{"formula": "orthorhombic VSnS4 (110) surface", "sg": "Imma, orthorhombic", "case": "thickness t = 7.4 Å", "xc": "r²SCAN", "remark": "doubtful", "near-EF spin polarization [%]": 21.84}
{"formula": "orthorhombic SrGeZnSb2", "sg": "Cmc2_1, orthorhombic", "xc": "r²SCAN", "D_calc [g/cm^3]": 5.598, "average nearest-neighbor distance ⟨dNN⟩ [Å]": 2.855, "lattice parameter a [Å]": 4.570, "lattice parameter b [Å]": 17.17, "cell parameter along the c axis [Å]": 7.092, "Ge-site bond length averaged over the 14 nearest neighbours [Å]": 3.434}